First-principles data

formula  space group  functional  result
Li5S4Y  C2/m, #12  r²SCAN+rVV10  net moment per formula unit 0.00 μB
CaMnSn  P4/nmm, #129  DFT (r2SCAN)  net magnetic moment 0.00 μB/formula unit